First-principles data

At the r²SCAN level, vanadium(V) sulfide (C2/m, No. 12) (remark: the magnetic order is undecided) shows a magnetic moment of 0.00 μB per formula unit.
According to HSE06, Ra2LaNbO6 (C2/m, No. 12) has a magnetic moment of 0.00 μB per formula unit.